First-principles data

Cs2KRbPt2C4 in Cm (-3% biaxial strain in the (010) plane, other dimensions held) was studied in GGA-PBEsol, where its strain energy per atom equals 30.15 meV atom⁻¹ and its mean biaxial stress (tension positive) equals -6.495 GPa.

Within SevenNet-0 (machine-learned potential), CoSi (cobalt silicide) in Pnma (+1% uniaxial deformation along [010], cell otherwise fixed) is found to have a strain energy per atom of 0.760 meV atom⁻¹ and a uniaxial stress (tension positive) of 2.051 GPa.

HgCd₄STe₄ in R3m (biaxially strained by -0.8% in the (0001) plane) was studied in r²SCAN, where its strain energy per atom equals 0.980 meV atom⁻¹ and its mean biaxial stress (tension positive) equals -0.599 GPa.

Within PET-OMAD-S (machine-learned potential), Si₄C₃Ge in P4̄3m (biaxially strained by +0.5% in the (001) plane) is found to have a strain energy per atom of 0.541 meV atom⁻¹ and a mean biaxial stress (tension positive) of 1.342 GPa.